Task: estimate the HSE06 with spin–orbit coupling result for the junction between Ge and Si$_{0.875}$Sn$_{0.125}$ on Ge(001).
Answer: ΔE$_{c}$ (second layer relative to the first layer) -0.484 eV and computed band gap E$_{g}$ of the first layer 0.716 eV